| Crystal | Symmetry | Functional | Result |
|---|---|---|---|
| Gd4Ni2Zn3 | P2/m | DFT-r2SCAN | shortest Ni–Ni distance 2.44 Å; shortest Gd–Ni distance 2.67 Å; shortest Ni–Zn distance 2.72 Å; shortest Zn–Zn distance 2.78 Å |
| La5Ga4Al | P4/mmm | DFT-r2SCAN | shortest La–Ga distance 3.26 Å; shortest La–Al distance 3.30 Å |
| Na2ScInSi4O12 | C2 | DFT-r2SCAN | shortest Si–O distance 1.59 Å; shortest Sc–O distance 2.01 Å; shortest In–O distance 2.08 Å; shortest Na–O distance 2.37 Å |
| SrCu3O4 | Cmmm | DFT-r2SCAN | shortest Cu–O distance 1.92 Å; shortest Sr–O distance 2.64 Å |
| CuFeBr4 | I-4 | r²SCAN+U+rVV10 | shortest Fe–Br distance 2.37 Å; shortest Cu–Br distance 2.41 Å |
| Nb2AuZn | P21/m | DFT-r2SCAN | shortest Nb–Zn distance 2.67 Å; shortest Au–Zn distance 2.69 Å |
| CeSbS | P4/nmm | r²SCAN+rVV10 | shortest Ce–S distance 2.86 Å; shortest Sb–Sb distance 2.93 Å |
| Sr3Pd6Sn2 | Im-3m | DFT-r2SCAN | shortest Pd–Sn distance 2.71 Å; shortest Sr–Pd distance 3.15 Å |
| CsMgPuF6 | Imma | r²SCAN+U | shortest Mg–F distance 1.98 Å; shortest Pu–F distance 2.30 Å; shortest Cs–F distance 3.05 Å |
| SrPd2Si2 | Fddd | DFT-r2SCAN | shortest Pd–Si distance 2.42 Å; shortest Sr–Pd distance 3.25 Å |
| BaEr2CuO5 | Pnma | DFT-r2SCAN | shortest Cu–O distance 1.97 Å; shortest Er–O distance 2.24 Å; shortest Ba–O distance 2.61 Å |
| Mn4(PO4)3 | Cc | r²SCAN+U | shortest P–O distance 1.50 Å; shortest Mn–O distance 1.87 Å |